r2SCAN gives intermetallic PtCu₂Al [P4/mmm] a min. optical phonon freq. at Γ (imag. as negative) of 126.5 1/cm, an average linear CTE at 300 K of 12.16 ppm/°C, a Grüneisen parameter at 300 K of 2.201, a Cp(300 K) of 96.56 J/(mol K) and an absolute entropy at 298.15 K of 131.56 J/(mol K). r2SCAN predicts that rhodium platinum germanide (RhPt₂Ge₄) [C2/m] has an energy above hull (E_hull) of 49 meV/atom, an energy of cohesion of 5.04 eV atom⁻¹, a DOS(EF) of 0.22 per eV per atom, a γ_band of 3.64 mJ/(mol K²), a density ρ of 11.05 g/cm³ and a ΔEf with SOC of -0.406 eV atom⁻¹. r2SCAN gives cesium rubidium fluoride (Cs₂RbF₃) [I4/mmm] a Cv(50 K) of 75.6 J/(mol K), a Cv(100 K) of 118.2 J/(mol K), a Cv(200 K) of 140.4 J/(mol K), a Cv(298 K) of 145.2 J/(mol K), a Cv(600 K) of 148.8 J/(mol K) and a Cv(1000 K) of 149.4 J/(mol K). r2SCAN gives cesium neptunium oxide (Cs₄Np₃O₁₀) [I4/mmm] an energy above hull (E_hull) of 65 meV/atom, an energy of cohesion of 5.41 eV atom⁻¹, a DOS(EF) of 0.14 per eV per atom, a γ_band of 5.6 mJ/(mol K²), a density ρ of 7.43 g/cm³ and a ΔEf with SOC of -2.844 eV atom⁻¹. r2SCAN+rVV10 predicts that LiTcO₄·3H₂O [P6₃mc] has a Cv(50 K) of 40 J/(mol K), a Cv(100 K) of 96 J/(mol K), a Cv(200 K) of 172 J/(mol K), a Cv(298 K) of 218 J/(mol K), a Cv(600 K) of 279 J/(mol K) and a Cv(1000 K) of 312 J/(mol K). r2SCAN gives SrCuAgSi2 [I-4m2] an energy above hull (E_hull) of 49 meV/atom, an energy of cohesion of 3.89 eV atom⁻¹, a DOS(EF) of 0.31 per eV per atom, a γ_band of 3.60 mJ/(mol K²) and a density ρ of 5.58 g/cm³. r2SCAN+rVV10 gives Ce₃Tl₃GeSe₈ [R3̄m] an energy above hull (E_hull) of 96 meV/atom, an energy of cohesion of 4.29 eV atom⁻¹, a DOS(EF) of 0.94 per eV per atom, a γ_band of 33.1 mJ/(mol K²), a density ρ of 6.23 g/cm³ and a ΔEf with SOC of -1.213 eV atom⁻¹. r2SCAN gives Mg5Pt6Cu [Immm] an energy above hull (E_hull) of 6 meV/atom, an energy of cohesion of 4.67 eV atom⁻¹, a DOS(EF) of 0.27 per eV per atom, a γ_band of 7.6 mJ/(mol K²), a density ρ of 12.45 g/cm³ and a ΔEf with SOC of -0.760 eV atom⁻¹. r2SCAN gives intermetallic ScMg₂In₅ [I4/mmm] an energy above hull (E_hull) of 68 meV/atom, an energy of cohesion of 2.63 eV atom⁻¹, a DOS(EF) of 0.44 per eV per atom, a γ_band of 8.24 mJ/(mol K²) and a density ρ of 5.95 g/cm³. r2SCAN predicts that UPdSb2 [P4/nmm] has an energy above hull (E_hull) of 0.0 meV/atom, an energy of cohesion of 4.31 eV atom⁻¹, a DOS(EF) of 0.57 per eV per atom, a γ_band of 5.36 mJ/(mol K²), a density ρ of 10.29 g/cm³ and a ΔEf with SOC of -0.646 eV atom⁻¹. r2SCAN+U gives Mn4O7F [Pc] an energy above hull (E_hull) of 49 meV/atom, a DOS(EF) of 0.06 per eV per atom, a γ_band of 1.7 mJ/(mol K²) and a density ρ of 5.06 g/cm³. r2SCAN predicts that thallium strontium copper fluoride (Tl₂SrCu₂F₇) [I4/mmm] has an energy above hull (E_hull) of 89 meV/atom, an energy of cohesion of 3.98 eV atom⁻¹, a DOS(EF) of 0.17 per eV per atom, a γ_band of 4.8 mJ/(mol K²), a density ρ of 6.91 g/cm³ and a ΔEf with SOC of -2.292 eV atom⁻¹.